DFT results

* Ge(TeO₃)₂ (P2₁/c), promethium-on-tellurium substitution: HSE06 (remark: further charges may be stable; 4f levels left out) E(+2/+1) - E_VBM 1.36 eV, E_CBM - E(+2/+1) 4.02 eV, E(+1/−1) - E_VBM 1.71 eV, E_CBM - E(+1/−1) 3.66 eV
* K₂ZrTaO₆ (Fm3̄m): HSE06 density of states within about 0.2 eV of the Fermi energy 0.442 states/eV per atom, isotropic shear modulus μ (Hill approximation) 98.76 GPa, isotropic Young's modulus in the Voigt–Reuss–Hill (VRH) scheme 248.8 GPa, elastic stiffness coefficient c11 372.9 GPa, elastic stiffness coefficient c12 71.96 GPa, elastic stiffness coefficient c44 74.04 GPa
* 4H-germanium (P6₃/mmc), +1% axial strain in the [0001] direction: HSE06 computed direct band gap 0.507 eV
* Au4Al (P213): r2SCAN superconducting energy gap 0.22 meV, relative spread of SC gap values 13 %, London penetration length 68 nm, superconducting coherence length 300 nm, electronic specific heat coefficient γ including electron-phonon enhancement 6.5 mJ/(K² mol of formula units), total density of states at EF (spin up + spin down) 0.34 per eV per atom
* tetragonal BiOCl (P4/nmm): HSE06+D3 enthalpy of formation -1.35 eV per atom; vs lab value: formation enthalpy -366.9 kJ/mol, or -1.268 eV/atom (tetragonal, 298 K)
* ZrAs (Fm-3m): r2SCAN bulk modulus K 126 GPa
* La4Ni2Rh (Fdd2): r2SCAN ħΩ_p 2.2 eV, ⟨v_F²⟩^(1/2) 0.22 ×10⁶ m/s, electron–phonon coupling-weighted log-average phonon energy ħω_log 6.8 meV, α²F(ω)/ω-weighted RMS phonon energy 8.2 meV, EPC constant λ × second moment of the phonon energy ⟨ω²⟩ 93 meV², phonon energy ħω where cumulative λ(ω) reaches λ/2 6.8 meV
* DyWB4 (Pbam): r2SCAN rms displacement of B along the a axis at 298 K 0.058 Å, root-mean-square displacement of boron atoms along b at 298 K 0.058 Å, B c-axis RMS displacement at 298 K 0.062 Å
* silver thiophosphate (Ag₃PS₄) (Pmn2₁), silver monovacancy, 4b (0.22, 0.3, 0.45): HSE06 E(0/−1) - E_VBM 0.14 eV, E_CBM - E(0/−1) 2.10 eV
* Rb3Li2GaF9 (P-3m1): r2SCAN average Bader charge of Rb 0.90 e, average Bader charge of Li 0.93 e, average Bader charge of Ga 2.18 e, average Bader charge of F -0.75 e
* AgHg₆AlTe₈ (P4̄2m), start: HSE06: G₀W₀@HSE06 with spin-orbit coupling class margin from G₀W₀ quasiparticle energies 0.17 eV, E_inv (G0W0, negative for inverted bands) 0.17 eV
* LaAgIn3 (I4mm): r2SCAN Bader volume averaged over La sites 26.1 Å3, Bader volume averaged over Ag sites 24.3 Å3, Bader volume averaged over In sites 25.9 Å3
* Pb₄Zn₂Se₅Te (P3̄m1): PBEsol elastic stiffness coefficient c33 91.33 GPa, elastic stiffness coefficient c44 32.50 GPa, Poisson's ratio (Hill) 0.331, longitudinal sound velocity vl (polycrystalline) 3.315 km/s, shear sound speed (polycrystalline) 1.667 km/s, Debye temperature ΘD from the average sound velocity 189.0 K
* Mn5Ga2Pb (I-4m2): r2SCAN (remark: not the ground state) magnetic moment 0.00 μB/atom
* La3FeSn3 (C2/m): r2SCAN elastic stiffness constant C11 106 GPa, elastic stiffness constant C12 39.2 GPa, elastic stiffness constant C13 25.2 GPa, elastic stiffness constant C22 111 GPa, elastic stiffness constant C23 44.4 GPa, elastic stiffness constant C33 113 GPa
* La₈PdSn₂ (C2/m), 119Sn nuclear gamma resonance (NGR) spectrum: r2SCAN Sn isomer shift δ (vs. CaSnO₃ or SnO₂) 1.84 mm/s, electric quadrupole splitting at the tin nucleus -0.53 mm/s, zz component of the Sn electric-field-gradient tensor in its principal axis system 6.09 ×10²¹ V/m², ηQ(Sn) 0.54